DFT (r2SCAN) predicts that CsEuMo2O8 in Pccm has an energy of formation of -2.49 eV per atom.